compound & space group & case & functional & remark & result \\
\hline
LaSe$_2$ & P4/nmm, no. 129 & - & r2SCAN+rVV10 & - & reflectance (450 nm) 21 %; reflectance (550 nm) 16 %; reflectance (633 nm) 41 %; reflectance (650 nm) 47 % \\
BaMnB$_2$O$_5$ & P2$_1$/c, no. 14 & - & r2SCAN+U & - & rms displacement at 298 K (Ba, a) 0.090 Å; rms displacement at 298 K (Ba, b) 0.086 Å; rms displacement at 298 K (Ba, c) 0.090 Å; rms displacement at 298 K (Mn, a) 0.084 Å; rms displacement at 298 K (Mn, b) 0.085 Å; rms displacement at 298 K (Mn, c) 0.092 Å \\
HfCuGe$_2$ & P4/nmm, no. 129 & - & r2SCAN & - & formation energy -0.41 eV per atom \\
In2PAs & Pm & +1.6% biaxial strain in the (001) plane & GFN1-xTB (tight binding) & - & energy relative to the unstrained cell 4.076 meV/atom; mean in-plane stress, positive in tension 1.513 GPa \\
NiSi$_2$(111) on a Bi$_2$O$_2$Te(101) substrate & - & - & r2SCAN+rVV10 & - & shortest distance across 1.65 Å \\
CaYCuSe$_2$S & Cmcm, no. 63 & - & r2SCAN & without LO-TO splitting & highest zone-center phonon frequency 273 cm⁻¹ \\
Sn2Ge2S2TeSe & Pm & - & r2SCAN+rVV10 & - & mean electron effective mass 0.32 electron masses \\
MoNi$_3$As$_3$ & Pbcm, no. 57 & - & r2SCAN+rVV10 & - & formation energy -0.13 eV per atom \\
RaHgO$_2$ & R$\bar{3}$m, no. 166 & - & r2SCAN+rVV10 & - & mean Bader charge (Ra) 1.64 e; mean Bader charge (Hg) 0.74 e; mean Bader charge (O) -1.19 e \\
Zn$_2$GeF$_8$ & C2/m, no. 12 & - & r2SCAN & - & highest polar longitudinal frequency 677 cm-1 \\
Cu$_6$MoO$_8$ & Pm$\bar{3}$, no. 200 & uniaxial [110] strain of -3.6% & SevenNet-0 (machine-learned potential) & - & energy relative to the unstrained cell 1.257 meV/atom; uniaxial stress, positive in tension -1.014 GPa \\
SnSiGe2 & P-4m2 & at 0.5 GPa & PBEsol on HSE06 bands + spin-orbit coupling & - & electron mobility at 300 K (mean over directions) 3206 cm²/(V s); electron mobility at 300 K (in the basal plane) 2910 cm²/(V s); electron mobility at 300 K (along c) 3799 cm²/(V s); hole mobility at 300 K (mean over directions) 3214 cm²/(V s); hole mobility at 300 K (in the basal plane) 3385 cm²/(V s) \\
P-3m1 AgScSe2(10-10) on Pmc21 AlGaN2(110) [wurtzite (10-10)] & - & - & r2SCAN+rVV10 & - & work of separation 0.964 J/m²; shortest distance across 1.93 Å; interface dipole 1.05 eV \\
WPd$_2$Ag & P4/mmm, no. 123 & - & r2SCAN & - & colour CIELAB (L*) 79; colour CIELAB (a*) 5; colour CIELAB (b*) 2; colour CIELAB (C*) 5 \\
NaTl$_2$SrBr$_5$ & Cmc2$_1$, no. 36 & - & r2SCAN+rVV10 & - & field gradient Vzz (Na) 0.81 ×10²¹ V/m²; field gradient's asymmetry (Na) 0.73; quadrupole coupling size (Na) 2.04 MHz; highest NQR line (Na) 1.11 MHz; field gradient Vzz (Sr) 2.10 ×10²¹ V/m²; field gradient's asymmetry (Sr) 0.22 \\
C$_{12}$H$_{16}$CoN$_6$O$_2$S$_2$ & P$\bar{1}$, no. 2 & - & r2SCAN+rVV10 & - & electron density of states mass 7.1 m_e; effective density of conduction states at 300 K 4.7e+20 per cm³; distance to the next conduction band of its spin 0.10 eV; distance to the conduction bottom of the other spin 0.14 eV; hole mass 20 m_e; hole density of states mass 10 m_e \\
Zn$_4$SSe$_2$Te & R3m, no. 160 & - & r2SCAN & without LO-TO splitting & highest zone-center phonon frequency 315 cm⁻¹ \\
LaScO$_3$ (001) surface & P2$_1$/m, no. 11 & 19.2 Å slab & r2SCAN & - & surface ionization energy 5.48 eV \\
non-crystalline Zr$_{0.58}$Hf$_{0.3}$La$_{0.12}$O$_{1.248}$N$_{0.461}$ & - & - & r2SCAN+rVV10 & a learned potential made the glass & density 6.845 g/cm³; Young's modulus 138.533 GPa; mean coordination of the cations 6.219; mean bond length 2.198 Å; formation energy -3.106 eV/atom \\
In$_3$Al$_3$P$_2$As$_4$ & P3m1, no. 156 & -1.5% equibiaxial strain in (0001) & HSE06 & doubtful & mean electron effective mass 0.10 electron masses \\
C$_2$H$_{10}$CdCl$_4$N$_2$ & P2$_1$/c, no. 14 & - & r2SCAN + spin-orbit coupling & - & valence spin splitting 0.00 meV; valence spin splitting coefficient α 0.00 eV Å; conduction spin splitting 0.00 meV; conduction spin splitting coefficient α 0.00 eV Å \\
Ag$_5$Al$_2$ & I4/mmm, no. 139 & under an applied pressure of 5 GPa & PBEsol & - & density of states within about 0.2 eV of the Fermi level 0.226 states/eV per atom \\
Cu$_3$ZnF$_7$ & R3m, no. 160 & - & r2SCAN & - & magnetisation 0.15 T; spin polarisation at Fermi level -100 % \\
α-SrAl$_2$O$_4$ & - & - & r2SCAN & signs depend on the cell's orientation & piezoelectric strain coefficient (d34) -1.8 pC/N; piezoelectric strain coefficient (d36) 3.1 pC/N \\